Simulation summary

Task: estimate the r2SCAN result for Al3 Li1 N2 O2 (P-3m1).
Answer: net moment 0.00 μB per atom